Calculated properties

Task: estimate the r2SCAN result for scandium orthoaluminate (Cm).
Answer: unit-cell volume 214.9 Å³, number of atoms in the cell 20 and volume per atom 10.75 Å³